{"formula": "BePd/3C-SiC(001)", "xc": "r2SCAN with HSE06 band edges", "remark": "this method failed its lab check", "electron Schottky barrier [eV]": 0.57, "hole Schottky barrier [eV]": 1.65}